Simulation summary

Crystal, Symmetry, System, Theory, Maximum PF/τ at 300 K [×10¹⁰ W/(m K² s)], Maximum PF/τ at 600 K [×10¹⁰ W/(m K² s)], Maximum PF/τ at 900 K [×10¹⁰ W/(m K² s)]
Zr2Ni2AlBi, I-42d, holes, HSE06 + spin-orbit coupling, 22, 44, 52